r2SCAN+U+rVV10 gives Na2V3Br8 in R-3m a mean Bader effective charge QB of Na of 0.88 e, a mean Bader effective charge QB of V of 1.35 e and a mean Bader effective charge QB of Br of -0.73 e.
PET-OMat-S+D3(BJ) (machine-learned potential) predicts that Mg2AlSbN4 in Pmn21 (+1.5% uniaxial strain along [001]) has a strain energy of 1.749 meV/atom and a uniaxial normal stress (compression negative) of 3.086 GPa.
DFT (r2SCAN) predicts that Li3Ce2USe6 in C2/m has an absolute local spin moment on Ce including SOC of 1.05 μB, an absolute local spin moment on U including SOC of 2.47 μB and a net μ_spin (SOC) of 4.87 μB per formula unit.
r2SCAN + SOC gives AgInGa4Te8 in C2 (remark: The undoped crystal's own electrons and holes change the coefficient by 10 μV/K or more up to 10¹⁸ per cm³ at 600 K and up to 10¹⁹ at 900 K, and the second set's often at heavier doping and lower temperature too. Those values, of which some even have their sign reversed, hang on the gap, and on giving electrons and holes the same relaxation time. r2SCAN usually makes a gap too narrow. HSE06 gives these bands a gap of 0.75 eV) a Seebeck coefficient at zero doping and 300 K with 1/τ(E) ∝ DOS(E) of -568 μV/K, a Seebeck coefficient at zero doping and 600 K with 1/τ(E) ∝ DOS(E) of -349 μV/K and a Seebeck coefficient at zero doping and 900 K with 1/τ(E) ∝ DOS(E) of -262 μV/K.
DFT (r2SCAN) gives Y in Fmm2 a 4d-projected local density of states at the Fermi level per eV per yttrium atom of 0.94.
DFT (r2SCAN) predicts that In2Al5P3As4 in R3m has a crystallographic density Dx of 3.856 g cm⁻³, a mean nearest-neighbor separation of 2.446 Å, an a of 4.035 Å, a length of lattice vector c of 69.39 Å and an average As-site bond length (4 nearest neighbors) of 2.492 Å.
SevenNet-l3i5 (machine-learned potential) gives NaLi2CrF6 in R-3 (remark: without LO-TO splitting) a highest Γ-point phonon frequency of 501 cm-1.
r2SCAN+rVV10 gives La6Ge2AsS3 in C2/m an elastic stiffness constant C46 of -8.9 GPa.
HLE16 predicts that Cs5AuO2Se in P4/mmm has an average high-frequency dielectric constant of 2.866 and a n_avg (long-wavelength limit, mean over directions) of 1.693.
r2SCAN + SOC predicts that electron transport in KAgF4 in I4/mcm (remark: The electrons are so heavy that they may hop rather than move in bands, which the calculation assumes) has a Seebeck coefficient (1e+18 cm⁻³ doping, 600 K) of -814 μV/K, a Seebeck coefficient (1e+19 cm⁻³ doping, 600 K) of -615 μV/K, a Seebeck coefficient (1e+20 cm⁻³ doping, 600 K) of -417 μV/K and a Seebeck coefficient (1e+21 cm⁻³ doping, 600 K) of -218 μV/K.
DFT (r2SCAN) predicts that WRh2Pt in Amm2 has a R at λ = 450 nm of 66 %, a R at λ = 550 nm of 61 %, a R at λ = 633 nm of 62 % and a R at λ = 650 nm of 62 %.
r2SCAN with HSE06 band edges predicts that Al_C in Cs2PtC2 in P-3m1 has a ZPL (h⁺ capture at q = -1) of 1.33 eV, an E_rel (h⁺ capture at q = -1) of 0.35 eV, a mean phonon energy of the q → q + 1 hole-capture transition with q = -1 of 22 meV, a lower bound on the Huang–Rhys factor S for hole capture in charge state -1 of 15.9, a ΔEb (classical, nonradiative hole capture, q = -1) of 0.70 eV and a free-to-bound emission peak (radiative hole capture, initial q = -1) of 0.98 eV.
r2SCAN with HSE06 band edges predicts that interstitial Ga in Mg2GaPN4 in Pmn21 (remark: further charges may be stable) has a (+/0) thermodynamic transition level above the valence band edge of 3.99 eV and a (+/0) thermodynamic transition level below the conduction band edge of 0.06 eV.
DFT (r2SCAN) gives La2YAg3 in P4/mmm a mean Bader effective charge QB of La of 1.29 e, a mean Bader effective charge QB of Y of 1.61 e and a mean Bader effective charge QB of Ag of -1.40 e.
r2SCAN + SOC predicts that hole carriers in ordered BeTe0.5S0.5 in I-42d has a Seebeck coefficient (1e+18 cm⁻³ doping, 600 K) of 611 μV/K, a Seebeck coefficient (1e+19 cm⁻³ doping, 600 K) of 416 μV/K, a Seebeck coefficient (1e+20 cm⁻³ doping, 600 K) of 239 μV/K and a Seebeck coefficient (1e+21 cm⁻³ doping, 600 K) of 111 μV/K.
DFT (r2SCAN) predicts that Ba2Mg6Ge3 in P-62m has a volume of 26 Å³/atom.
DFT (r2SCAN) predicts that a-Si0.64Y0.3Ti0.06O1.85 (remark: a learned potential made the glass) has a formation energy per atom of -3.179 eV atom⁻¹.
r2SCAN+D3(BJ) gives LaBrI2 in Cmcm (+1.5% isotropic strain within the (010) plane) a strain energy of 3.429 meV/atom and a mean in-plane stress (negative in compression) of 0.957 GPa.
DFT (r2SCAN) predicts that Ta3V2Ge3 in P63/mcm has a theoretical Eg of 0.0 eV.
DFT (r2SCAN) gives Rb3Tl(SeO4)2 in P-3m1 a mh* (ab plane) of 2.2 m_0 and a hole effective mass along the c axis of 7.4 m_0.
r2SCAN+D3(BJ) gives NbW3SSe7 in Cm a crystallographic density Dx of 8.290 g cm⁻³, a mean nearest-neighbor separation of 2.505 Å, an a of 26.40 Å, a lattice constant b of 3.322 Å, a length of lattice vector c of 5.752 Å and a conventional-cell β of 102.5 deg.
r2SCAN+rVV10 predicts that SbCNS3F6 in P-1 has a crystallographic density Dx of 3.18 g cm⁻³, a decomposition energy (negative if stable) of 87 meV/atom and an E_coh of 3.85 eV atom⁻¹.
r2SCAN with HSE06 band edges gives the Si(110)/Gd3Si5 interface, with Se segregation (remark: this method failed its lab check; 4f levels left out) an electron injection barrier of 0.49 eV and a hole injection barrier of 0.63 eV.
DFT (r2SCAN) gives an excess electron self-trapped as a small polaron in Zr3GeO8 in I-42m a polaron stabilization energy of 0.50 eV, a depth of the level below the bottom of the conduction band of 1.30 eV, a lattice distortion energy of 0.80 eV and a hopping activation energy Ea of 0.28 eV.
hybrid DFT (HSE06) predicts that AlIrO4 in Cmmm has a max. abs. magnetic moment per Ir atom (within atomic spheres) of 0.85 μB and a max. abs. magnetic moment per O atom (within atomic spheres) of 0.15 μB.
DFT (r2SCAN) predicts that La8FeAg2 in C2/m has an electric field gradient (EFG) Vzz at iron nuclei of -3.50 ×10²¹ V/m², a quadrupole asymmetry parameter for iron of 0.31, an electric field gradient (EFG) Vzz at silver nuclei of 7.91 ×10²¹ V/m² and a quadrupole asymmetry parameter for silver of 0.75.
r2SCAN+U gives GaV2O5 in P-1 an elastic stiffness constant C44 of 67.1 GPa, an elastic stiffness constant C55 of 70.7 GPa, an elastic stiffness constant C66 of 109 GPa, an elastic stiffness constant C14 of 15.0 GPa, an elastic stiffness constant C15 of -0.9 GPa and an elastic stiffness constant C16 of 1.0 GPa.
DFT (r2SCAN) predicts that Pt6AgSn in P4/mmm has a heat of formation of -0.2 eV atom⁻¹.
r2SCAN+rVV10 predicts that Ba2Cd in I4/mmm has an interband imaginary permittivity ε″ at 3 eV of 4.2 and an interband imaginary permittivity ε″ at 5 eV of 2.3.
DFT (r2SCAN) gives amorphous Zr0.63B0.22Ti0.15 alloy (remark: a learned potential made the glass) a dens. of 6.002 g cm⁻³, a mean coordination number (MCN) of 11.697, an avg. bond length of 2.955 Å and a formation energy per atom of -0.115 eV atom⁻¹.
DFT (r2SCAN) predicts that AgCuAsO4 in I-4 (+3% shear strain between [100] and [001]) has a lowest zone-center optical phonon frequency (negative if imaginary) of 77.59 cm-1.
hybrid DFT (HSE06) gives O_i in baddeleyite-type NbON a (4+/3+) thermodynamic transition level above the valence band edge of 0.86 eV, a (4+/3+) thermodynamic transition level below the conduction band edge of 1.91 eV, a (3+/2+) thermodynamic transition level above the valence band edge of 0.86 eV and a (3+/2+) thermodynamic transition level below the conduction band edge of 1.90 eV.